Simulation summary

According to PBEsol+D3(BJ), KNaH2O2 [Pm] has a conventional cell volume of 71.50 Å³, a number of formula units Z of 1 and a volume per atom of 11.92 Å³.
According to rev-vdW-DF2, CsSnP [P63mc] has a conventional cell volume of 200.8 Å³ and a number of atoms in the cell of 6.